Formula	Symmetry	Method	Result
Ga2Mg3Se6	R3, No. 146	a learned potential, quasi-harmonic to first order, at constant pressure, on a structure that the potential relaxed and DFT didn't	heat capacity at constant pressure at 300 K by a learned potential 255 J/(mol K)
thortveitite-type lutetium pyrosilicate (Lu2Si2O7)	-	r²SCAN, quasi-harmonic to first order, at constant pressure, with the electrons' part, if any	heat capacity at constant pressure at 300 K (r2SCAN) 188 J/(mol K)